Calculated properties

WPt₅Cu₄ (space group P4/mmm) / EAM (force field) / cell volume: 135.6 Å³ / number of formula units Z: 1